Simulation summary

| crystal | space group | theory | remark | result |
|---|---|---|---|---|
| Zn2Ga2O5 | Cmcm | r2SCAN | - | volume of the unit cell 838.1 Å³; number of formula units Z 8 |
| KTlRuF₆ | No. 119 | r2SCAN | - | volume of the unit cell (18 atoms) 300.1 Å³ |
| TiWCu₂ | No. 99 | EAM (force field) | doubtful: it relaxed to a cell whose proportions differ from the given one's by over 8% | volume of the unit cell (4 atoms) 58.15 Å³ |
| TiW | No. 65 | EAM (force field) | - | volume of the unit cell (4 atoms) 67.16 Å³ |
| RuO₃ | No. 2 | r2SCAN+rVV10 | - | volume of the unit cell (Z = 4) 187.8 Å³ |
| wurtzite-stannite Cu₂ZnSiS₄ | - | HSE06+D3 | - | volume of the unit cell (Z = 2) 281.0 Å³ |
| SrSnF₆ | No. 149 | PBEsol | - | volume of the unit cell (Z = 1) 138.6 Å³ |
| Zr2NiPdAu2In2 | P-4m2 | r2SCAN | - | volume of the unit cell 144.4 Å³; number of atoms in the cell 8 |
| KNaYScSe₄ | No. 10 | PBEsol | - | volume of the unit cell (8 atoms) 204.6 Å³ |
| BaAl₂Se₄ | No. 66 | r2SCAN | - | volume of the unit cell (28 atoms) 819.3 Å³ |
| WMoRhAg | No. 47 | r2SCAN | - | volume of the unit cell (4 atoms) 61.02 Å³ |
| Be2GeSiN4 | I-4 | r2SCAN | - | volume of the unit cell 140.0 Å³; number of atoms in the cell 16 |
| Co₇Ag | No. 187 | EAM (force field) | - | volume of the unit cell 95.86 Å³; number of atoms in the cell 8 |
| CsHgI | P-3m1 | r2SCAN+rVV10 | - | volume of the unit cell 285.8 Å³; number of formula units Z 2 |
| Li₃ScO₃ | No. 148 | r2SCAN | - | volume of the unit cell (hexagonal axes) 400.7 Å³; number of atoms in the cell 42 |
| Ti₄WNi₃ | No. 123 | HSE06 | - | volume of the unit cell (8 atoms) 112.1 Å³ |
| CaPd4AlSn2 | R-3m | r2SCAN | - | volume of the unit cell (hexagonal axes, 24 atoms) 449.3 Å³; volume per atom 18.72 Å³ |
| Sc₂HfO | No. 194 | SevenNet-0 (machine-learned potential) | doubtful: it relaxed to a cell whose proportions differ from the given one's by over 8% | volume of the unit cell 143.7 Å³; number of formula units Z 2 |
| LaNi₄RhH₆ | No. 156 | r2SCAN | - | volume of the unit cell 108.6 Å³; number of formula units Z 1 |
| TiNbN₂ | No. 156 | MACE-MPA-0 (machine-learned potential) | - | volume of the unit cell (4 atoms) 49.69 Å³ |
| cubic V₃Si | - | r2SCAN | - | volume of the unit cell 102.9 Å³; number of formula units Z 2 |
| CsTlAsH | No. 156 | r2SCAN+rVV10 | - | volume of the unit cell (4 atoms) 123.9 Å³ |
| LiScAuAl | F-43m | MACE-MPA-0 (machine-learned potential) | - | volume of the unit cell (16 atoms) 268.8 Å³ |
| Lu₁₇Al₆WO₃₆ | No. 1 | PBE0 | - | volume of the unit cell 741.6 Å³; number of formula units Z 1; volume per atom 12.36 Å³ |
| W2TiSnS8 | P-6m2 | GFN1-xTB (tight binding) | doubtful: it relaxed to a cell whose proportions differ from the given one's by over 8% | volume of the unit cell (Z = 1) 201.7 Å³ |
| TaCu3 | Pm-3m | SevenNet-0 (machine-learned potential) | - | volume of the unit cell 52.36 Å³; number of atoms in the cell 4 |
| BaZnCo₂F₈ | No. 2 | r2SCAN+U | - | volume of the unit cell 171.2 Å³; number of formula units Z 1; volume per atom 14.27 Å³ |
| Tl₂SiAs₂ | No. 72 | r2SCAN+rVV10 | - | volume of the unit cell 537.2 Å³; number of formula units Z 4 |
| K₆YZr₄Se₁₀ | No. 160 | r2SCAN+rVV10 | - | volume of the unit cell (hexagonal axes) 1719 Å³; number of formula units Z 3 |
| Ag₃Cu₃Sn₂ | No. 25 | PBEsol | - | volume of the unit cell (Z = 1) 129.1 Å³ |
| Cu₃Ge | No. 194 | PET-OMat-S (machine-learned potential) | - | volume of the unit cell 102.0 Å³; number of atoms in the cell 8 |
| Co₂CuAl₄ | No. 166 | GAM | doubtful: it relaxed to a cell whose proportions differ from the given one's by over 8% | volume of the unit cell (hexagonal axes) 269.9 Å³; number of atoms in the cell 21; volume per atom 12.85 Å³ |